* NiTi$_3$S$_6$ (R$\bar{3}$): r2SCAN meta-GGA Curie point T$_c$ 189 K, mean-field ordering temperature 243 K, Weiss constant θ -171 K, magnon bandwidth 259 meV
* Ca$_2$Ir$_7$Al$_{12}$ (P$\bar{6}$): r2SCAN meta-GGA interband imaginary permittivity ε″ at 3 eV 11, interband imaginary permittivity ε″ at 5 eV 8.5